Computed values

r2SCAN meta-GGA predicts that Sc$_8$CoNi$_2$ (#12) has a C44 of 33.8 GPa, a C55 of 26.9 GPa, a C66 of 33.8 GPa, a C15 of -0.7 GPa, a C25 of 2.1 GPa and a C35 of -4.4 GPa.
r2SCAN meta-GGA predicts that CrTe$_5$ (#63) has a magnetic moment of 0.35 μ_B/atom.
r2SCAN meta-GGA gives LaCo$_4$B$_4$ (#86) a La-site V$_{zz}$ of 23.4 ×10²¹ V/m², a η of the EFG at La of 0.00, an abs(C$_Q$) for La of 117 MHz, a highest La NQR frequency of 25.0 MHz, a Co-site V$_{zz}$ of -2.63 ×10²¹ V/m² and a η of the EFG at Co of 0.69.
r2SCAN meta-GGA gives Ba$_5$Sr$_2$Ag (#55) a g(E$_F$) of 0.86 per eV per atom.